Computed values

As impurity in Ga₃₂In₄N₃₆ by VASP (PBE+U) => defect level above the VBM 0.1578 eV, hole-capture barrier energy 0.00232 eV, DLTS peak position 77.2 K, radiative capture coefficient C_n 6.52 10⁻¹³ cm³/s